First-principles data

When PbZrO3(001) (distorted by relaxation)/WN(10-12) is calculated with r²SCAN+rVV10 (remark: it rests on a soft mode; an idealized interface; this method failed its lab check), the inverse interface capacitance with relaxed ions is 0.2 m²/F and the added equivalent oxide thickness with relaxed ions is 0.1 Å.